Simulation summary

Formula  Space group  Case  Method  Result
orthorhombic Ca3CrN4  Pnma  -  r2SCAN  band gap pressure coefficient 4.9 meV/GPa; calculated band-gap deformation potential dE_g/d ln V -0.49 eV; calculated logarithmic volume derivative of the minimum direct bandgap -0.49 eV; bulk modulus (K) 100 GPa
hexagonal Bi2ZnZr6  P-62m  -  r2SCAN  shortest Zr–Zn distance 2.69 angstrom; shortest Zr–Bi distance 3.03 angstrom
hexagonal Al6FeGe2  P-62m  neutral Ge vacancy defect (VGe), Ge-rich  r2SCAN  formation energy before geometry optimization 1.75 eV
ScRhPt2  P4/mmm  +1% uniaxial strain along [100]  HSE06  min. optical phonon freq. at Γ (imag. as negative) 120.4 1/cm
Zr2Pd2Bi  P4/mbm  -  r2SCAN  volume 20.2 Å³/atom
rhombohedral B6InTi2  R-3m  -  RPA@r²SCAN  E_f -0.38 eV per atom
tetragonal BeCN2  I-4m2  Sc substitutional on Be (ScBe)  r²SCAN with HSE06 band edges  zero-phonon transition energy for hole capture by the q = 0 defect 3.04 eV; lattice relaxation energy for hole capture by the 0 charge state 1.00 eV; mean phonon energy E_ph for capture of a hole by the 0 charge state 95 meV; lower bound on the Huang–Rhys factor S for hole capture in charge state 0 10.5; ΔE_b (classical, nonradiative hole capture, q = 0) 1.04 eV; emission maximum assuming radiative hole capture by a center of charge 0 2.04 eV
CsGaH3  P-1  -  DD-r²SCANH with spin-orbit coupling  calculated energy band gap 5.46 eV
tetragonal Bi4CuPd3Sr2  P-4m2  -2.4% uniaxial strain along [100]  r2SCAN  volume 25.3 Å³/atom
cubic Ag2AuPd  F-43m  -  r2SCAN  imaginary part of the dielectric constant due to interband transitions at 3 eV 8.2; imaginary part of the dielectric constant due to interband transitions at 5 eV 3.9
monoclinic C3TiV2  C2/m  (131) surface plane  r2SCAN  work function Φ 4.03 eV
Zr3MnNi8  R3m  -  r2SCAN  electron occupation of the 4d subshell per zirconium atom 3.2; zirconium 4d band centre (filled states only, Fermi level at zero) -2.75 eV; electron occupation of the 3d subshell per manganese atom 5.5; manganese 3d band centre (filled states only, Fermi level at zero) -3.32 eV; electron occupation of the 3d subshell per nickel atom 8.8; nickel 3d band centre (filled states only, Fermi level at zero) -2.27 eV